* YZrPb [P4/nmm]: r²SCAN unit cell volume 161.5 Å³, number of formula units Z 2
* Fe5Co2Pd [I-4m2]: MACE-MPA-0 (machine-learned potential) (remark: doubtful: the cells may differ in a second way, such as a distortion that only some of them made, so their differences needn't come from the stated change) unit cell volume (16 atoms) 196.9 Å³
* GaAl3B2N6 [Cm]: rev-vdW-DF2 unit cell volume 268.2 Å³, number of formula units Z 2
* HfSiC2 [P6_3mc]: PET-OMat-S (machine-learned potential) unit cell volume 106.9 Å³, number of formula units Z 2
* Cd3ZnS2Se2 [Pm]: WC unit cell volume 203.4 Å³, number of formula units Z 1
* CuGaSe2 [I-42m]: r²SCAN unit cell volume 383.2 Å³, number of atoms in the cell 16
* CuAlSSe [R3m]: PET-MAD-S 1.6 (machine-learned potential) unit cell volume (hexagonal axes) 241.0 Å³, number of formula units Z 3, volume per atom 20.08 Å³
* Hf2PSe2 [R-3m]: r²SCAN+rVV10 unit cell volume (hexagonal axes, 15 atoms) 328.4 Å³
* LaYAl2O6 [P-3m1]: PBE unit cell volume 128.6 Å³, number of formula units Z 1, volume per atom 12.86 Å³
* ordered Ga0.75Al0.25Sb [P-4m2]: PBEsol unit cell volume (8 atoms) 229.9 Å³
* ordered GaP0.5As0.5 [Cm]: PBEsol unit cell volume (16 atoms) 341.1 Å³
* Pd2Si [I4/mmm]: TPSS unit cell volume 92.00 Å³, number of atoms in the cell 6
* Co2TiSi [Fm-3m]: r²SCAN+rVV10 unit cell volume 185.3 Å³, number of formula units Z 4
* La2WN3 [C2/c]: r²SCAN unit cell volume (48 atoms) 766.1 Å³
* Cs4KPu3O12 [I4/m]: r²SCAN+U unit cell volume (Z = 2) 710.0 Å³
* NaAlF4 [Cmcm]: r²SCAN unit cell volume (24 atoms) 282.5 Å³
* Ga2GeSe [I-42d]: HSEsol+SOC unit cell volume 371.9 Å³, number of formula units Z 4
* Ca3Cu2 [Cmc2_1]: r²SCAN+rVV10 unit cell volume 546.4 Å³, number of formula units Z 4
* Cd3S2Se [C2/c]: GAM unit cell volume (Z = 4) 565.5 Å³
* LiCuTe [P4/nmm]: r²SCAN+rVV10 unit cell volume (6 atoms) 112.6 Å³
* LaGeO2N [P2_12_12_1]: PBE unit cell volume (Z = 4) 304.0 Å³
* LaMn2AlGaC [P4mm]: HSE06 unit cell volume 100.7 Å³, number of formula units Z 1
* CuAlF4 [Cmmm]: SevenNet-l3i5 (machine-learned potential) (remark: doubtful: it relaxed to a cell whose proportions differ from the given one's by over 8%) unit cell volume 150.1 Å³, number of formula units Z 2
* W2MoN3 [P-6m2]: PBE unit cell volume 61.57 Å³, number of formula units Z 1
* PtIrCo [P3m1]: SevenNet-l3i5 (machine-learned potential) (remark: not the ground state) unit cell volume (Z = 1) 42.00 Å³
* Cr6CdGe [Pm-3]: LAK unit cell volume (8 atoms) 105.0 Å³
* CaInSn [P2_1/c]: r²SCAN unit cell volume 349.3 Å³, number of formula units Z 4
* HfRh5 [Cmmm]: r²SCAN unit cell volume 175.7 Å³, number of formula units Z 2
* TiVRuC [P-3m1]: PBEsol unit cell volume (Z = 2) 93.48 Å³, volume per atom 11.69 Å³
* Ti2MoGa [P4/mmm]: r²SCAN+SOC unit cell volume 62.93 Å³, number of atoms in the cell 4, volume per atom 15.73 Å³
* LaCu3AlTc3O12 [R-3]: r²SCAN+U unit cell volume (hexagonal axes) 627.0 Å³, number of atoms in the cell 60
* Zr3Pd2 [P4/mbm]: r²SCAN unit cell volume (Z = 2) 198.1 Å³